Formula  Space group  Functional  Magnetic moment [μB/formula unit]
tetragonal RbMg4Bi3  No. 123  GGA-PBE  0.00